Pt$_5$ZnAs (platinum zinc arsenide) in P4/mmm was studied in r²SCAN, where its main component V$_{zz}$ of the EFG tensor at Zn equals -0.13 ×10²¹ V/m², its asymmetry parameter of the electric field gradient at Zn equals 0.00, its size of the Zn NMR quadrupolar coupling C$_Q$ equals 0.393 MHz, its highest Zn NQR frequency equals 0.118 MHz, its main component V$_{zz}$ of the EFG tensor at As equals 3.01 ×10²¹ V/m² and its asymmetry parameter of the electric field gradient at As equals 0.00.
Within r²SCAN, Ca$_2$IrPt$_3$Sn$_4$ intermetallic in P$\bar{4}$m2 is found to have a main component V$_{zz}$ of the EFG tensor at Ca of 0.95 ×10²¹ V/m², an asymmetry parameter of the electric field gradient at Ca of 0.27, a size of the Ca NMR quadrupolar coupling C$_Q$ of 0.933 MHz and a highest Ca NQR frequency of 0.198 MHz.
LaYFe$_2$Si$_2$ (lanthanum yttrium iron silicide) in P4mm was studied in r²SCAN, where its main component V$_{zz}$ of the EFG tensor at La equals -1.13 ×10²¹ V/m², its asymmetry parameter of the electric field gradient at La equals 0.28, its size of the La NMR quadrupolar coupling C$_Q$ equals 5.65 MHz, its highest La NQR frequency equals 1.20 MHz, its main component V$_{zz}$ of the EFG tensor at Y equals 3.41 ×10²¹ V/m² and its asymmetry parameter of the electric field gradient at Y equals 0.18.
Within r²SCAN, Mg$_2$PdF$_8$ (magnesium palladium fluoride) in C2/m is found to have a main component V$_{zz}$ of the EFG tensor at Mg of -0.85 ×10²¹ V/m², an asymmetry parameter of the electric field gradient at Mg of 0.03, a size of the Mg NMR quadrupolar coupling C$_Q$ of 4.07 MHz and a highest Mg NQR frequency of 1.22 MHz.
Within r²SCAN, Mn$_5$Co intermetallic in P4/mmm is found to have a main component V$_{zz}$ of the EFG tensor at Co of 1.06 ×10²¹ V/m², an asymmetry parameter of the electric field gradient at Co of 0.00, a size of the Co NMR quadrupolar coupling C$_Q$ of 10.7 MHz and a highest Co NQR frequency of 2.30 MHz.
Within r²SCAN+U, MnTiV$_2$O$_6$ (manganese titanium vanadium oxide) in P1 is found to have a main component V$_{zz}$ of the EFG tensor at Mn of 3.59 ×10²¹ V/m², an asymmetry parameter of the electric field gradient at Mn of 0.09, a size of the Mn NMR quadrupolar coupling C$_Q$ of 28.6 MHz, a highest Mn NQR frequency of 8.57 MHz, a main component V$_{zz}$ of the EFG tensor at Ti of 2.75 ×10²¹ V/m² and an asymmetry parameter of the electric field gradient at Ti of 0.15.
Within r²SCAN, Ca2ZnF6 in P21/c is found to have a main component V$_{zz}$ of the EFG tensor at Ca of 2.74 ×10²¹ V/m², an asymmetry parameter of the electric field gradient at Ca of 0.67, a size of the Ca NMR quadrupolar coupling C$_Q$ of 2.70 MHz, a highest Ca NQR frequency of 0.552 MHz, a main component V$_{zz}$ of the EFG tensor at Zn of 2.75 ×10²¹ V/m² and an asymmetry parameter of the electric field gradient at Zn of 0.96.
Within r²SCAN+U, In$_3$CrF$_6$ (indium chromium fluoride) in P4/mnc is found to have a main component V$_{zz}$ of the EFG tensor at Cr of 0.015 ×10²¹ V/m², an asymmetry parameter of the electric field gradient at Cr of 0.00, a size of the Cr NMR quadrupolar coupling C$_Q$ of 0.055 MHz and a highest Cr NQR frequency of 0.028 MHz.
Within r²SCAN, Mo3P in I-42m is found to have a main component V$_{zz}$ of the EFG tensor at P of 2.54 ×10²¹ V/m² and an asymmetry parameter of the electric field gradient at P of 0.37.
Cs$_2$PbBr$_2$Cl$_4$ in I4/mmm was studied in r²SCAN+rVV10, where its main component V$_{zz}$ of the EFG tensor at Br equals 42.3 ×10²¹ V/m², its asymmetry parameter of the electric field gradient at Br equals 0.00, its size of the Br NMR quadrupolar coupling C$_Q$ equals 316 MHz, its highest Br NQR frequency equals 158 MHz, its main component V$_{zz}$ of the EFG tensor at Cl equals 16.9 ×10²¹ V/m² and its asymmetry parameter of the electric field gradient at Cl equals 0.04.
Within r²SCAN+rVV10, C$_{14}$H$_{10}$BrN$_3$ in Cc is found to have a main component V$_{zz}$ of the EFG tensor at Br of 73.3 ×10²¹ V/m², an asymmetry parameter of the electric field gradient at Br of 0.09, a size of the Br NMR quadrupolar coupling C$_Q$ of 547 MHz and a highest Br NQR frequency of 274 MHz.
Within r²SCAN, Sc$_2$Fe$_5$C$_4$ (scandium iron carbide) in Fmmm is found to have a main component V$_{zz}$ of the EFG tensor at Sc of -0.82 ×10²¹ V/m², an asymmetry parameter of the electric field gradient at Sc of 0.66, a size of the Sc NMR quadrupolar coupling C$_Q$ of 4.37 MHz, a highest Sc NQR frequency of 0.894 MHz, a main component V$_{zz}$ of the EFG tensor at C of -1.33 ×10²¹ V/m² and an asymmetry parameter of the electric field gradient at C of 1.
Within r²SCAN, GdOs2 in P63/mmc is found to have a main component V$_{zz}$ of the EFG tensor at Gd of -1.96 ×10²¹ V/m², an asymmetry parameter of the electric field gradient at Gd of 0.00, a size of the Gd NMR quadrupolar coupling C$_Q$ of 60.3 MHz and a highest Gd NQR frequency of 30.1 MHz.
Within r²SCAN, CaCuSi2 in P21/m is found to have a main component V$_{zz}$ of the EFG tensor at Ca of -1.03 ×10²¹ V/m², an asymmetry parameter of the electric field gradient at Ca of 0.96, a size of the Ca NMR quadrupolar coupling C$_Q$ of 1.01 MHz, a highest Ca NQR frequency of 0.196 MHz, a main component V$_{zz}$ of the EFG tensor at Cu of 2.53 ×10²¹ V/m² and an asymmetry parameter of the electric field gradient at Cu of 0.78.
CaMgPt intermetallic in Pnma was studied in r²SCAN, where its main component V$_{zz}$ of the EFG tensor at Ca equals 1.47 ×10²¹ V/m², its asymmetry parameter of the electric field gradient at Ca equals 0.19, its size of the Ca NMR quadrupolar coupling C$_Q$ equals 1.45 MHz, its highest Ca NQR frequency equals 0.309 MHz, its main component V$_{zz}$ of the EFG tensor at Mg equals -0.37 ×10²¹ V/m² and its asymmetry parameter of the electric field gradient at Mg equals 0.14.
Pd$_2$Ag$_2$Zn intermetallic in I4/mmm was studied in r²SCAN, where its main component V$_{zz}$ of the EFG tensor at Pd equals 2.36 ×10²¹ V/m², its asymmetry parameter of the electric field gradient at Pd equals 0.00, its size of the Pd NMR quadrupolar coupling C$_Q$ equals 37.6 MHz, its highest Pd NQR frequency equals 11.3 MHz, its main component V$_{zz}$ of the EFG tensor at Ag equals -0.36 ×10²¹ V/m² and its asymmetry parameter of the electric field gradient at Ag equals 0.00.
Na$_3$Bi$_2$CrSe$_6$ (sodium bismuth chromium selenide) in C2/m was studied in r²SCAN+rVV10, where its main component V$_{zz}$ of the EFG tensor at Bi equals 3.25 ×10²¹ V/m², its asymmetry parameter of the electric field gradient at Bi equals 0.24, its size of the Bi NMR quadrupolar coupling C$_Q$ equals 33.1 MHz, its highest Bi NQR frequency equals 5.50 MHz, its main component V$_{zz}$ of the EFG tensor at Cr equals -0.53 ×10²¹ V/m² and its asymmetry parameter of the electric field gradient at Cr equals 0.38.
Within r²SCAN, LaYCuZn intermetallic in P4mm is found to have a main component V$_{zz}$ of the EFG tensor at La of -6.60 ×10²¹ V/m², an asymmetry parameter of the electric field gradient at La of 0.00, a size of the La NMR quadrupolar coupling C$_Q$ of 32.9 MHz, a highest La NQR frequency of 7.05 MHz, a main component V$_{zz}$ of the EFG tensor at Y of 3.15 ×10²¹ V/m² and an asymmetry parameter of the electric field gradient at Y of 0.00.
Ni$_2$GaAs (nickel gallium arsenide) in P2$_1$/c was studied in r²SCAN, where its main component V$_{zz}$ of the EFG tensor at Ga equals 5.72 ×10²¹ V/m², its asymmetry parameter of the electric field gradient at Ga equals 0.51, its size of the Ga NMR quadrupolar coupling C$_Q$ equals 23.6 MHz, its highest Ga NQR frequency equals 12.3 MHz, its main component V$_{zz}$ of the EFG tensor at As equals -7.46 ×10²¹ V/m² and its asymmetry parameter of the electric field gradient at As equals 0.41.
MgZrAu$_2$Ga$_2$ intermetallic in P$\bar{6}$m2 was studied in r²SCAN, where its main component V$_{zz}$ of the EFG tensor at Mg equals -1.02 ×10²¹ V/m², its asymmetry parameter of the electric field gradient at Mg equals 0.00, its size of the Mg NMR quadrupolar coupling C$_Q$ equals 4.91 MHz, its highest Mg NQR frequency equals 1.47 MHz, its main component V$_{zz}$ of the EFG tensor at Zr equals 1.25 ×10²¹ V/m² and its asymmetry parameter of the electric field gradient at Zr equals 0.00.
PdSeO4 in C2/c was studied in r²SCAN, where its main component V$_{zz}$ of the EFG tensor at Se equals 0.84 ×10²¹ V/m² and its asymmetry parameter of the electric field gradient at Se equals 0.69.
Within r²SCAN, FeAl intermetallic in Imma is found to have a main component V$_{zz}$ of the EFG tensor at Fe of 3.03 ×10²¹ V/m², an asymmetry parameter of the electric field gradient at Fe of 0.75, a main component V$_{zz}$ of the EFG tensor at Al of -1.26 ×10²¹ V/m², an asymmetry parameter of the electric field gradient at Al of 0.49, a size of the Al NMR quadrupolar coupling C$_Q$ of 4.47 MHz and a highest Al NQR frequency of 1.28 MHz.
Ti$_3$PdPt$_2$ZnIn$_2$ in Amm2 was studied in r²SCAN, where its main component V$_{zz}$ of the EFG tensor at Pd equals -1.45 ×10²¹ V/m², its size of the Pd NMR quadrupolar coupling C$_Q$ equals 23.2 MHz, its highest Pd NQR frequency equals 6.60 MHz, its main component V$_{zz}$ of the EFG tensor at Zn equals 3.66 ×10²¹ V/m² and its asymmetry parameter of the electric field gradient at Zn equals 0.57.
Within r²SCAN, CaB$_2$O$_4$ in Cc is found to have a main component V$_{zz}$ of the EFG tensor at Ca of -2.85 ×10²¹ V/m², an asymmetry parameter of the electric field gradient at Ca of 0.59, a size of the Ca NMR quadrupolar coupling C$_Q$ of 2.81 MHz and a highest Ca NQR frequency of 0.580 MHz.